First-principles data

Task: estimate the r2SCAN + spin-orbit coupling result for hexagonal SrFe₂Rh₃ [P6/mmm, hexagonal].
Answer: spin magnetisation 0.90 T

Q: What does r2SCAN + spin-orbit coupling give for orthorhombic YCo₅Ge₃ [Cmcm, orthorhombic]?
A: The spin magnetisation is 0.56 T.